Calculated properties

Q: What does DFT (r2SCAN) give for Er3Co2Ge4 (space group C2/m) (remark: metallic, and in good metals electrons carry most of the heat)?
A: The B/G is 1.66, the v_l is 4.49 km s⁻¹, the shear wave velocity is 2.60 km s⁻¹, the average speed of sound is 2.88 km s⁻¹, the Θ_D is 326 K and the minimum lattice thermal conductivity is 0.78 W/m-K.

Q: What does DFT (r2SCAN) give for RhPO4 (space group Imma)?
A: The B/G is 1.71, the v_l is 7.04 km s⁻¹, the shear wave velocity is 4.04 km s⁻¹, the average speed of sound is 4.48 km s⁻¹, the Θ_D is 580 K and the minimum lattice thermal conductivity is 1.6 W/m-K.